crystal; space group; method; result
SF₄; Fdd2, no. 43; HSE06+D3; magnetic moment per formula unit 0.00 μB
Mn2Hf3Ta2O13; P1; DFT-PBE; total magnetic moment per formula unit 0.00 μB